| Compound | Space group | Functional | Result |
|---|---|---|---|
| NbSiC2 | P63mc | DFT-r2SCAN | volume of the unit cell 98.44 Å³; number of atoms in the cell 8 |
| BaLa3Ga4 | P2_1/m, no. 11 | r²SCAN+rVV10 | unit-cell volume (Z = 2) 463.8 Å³; volume per atom 28.99 Å³ |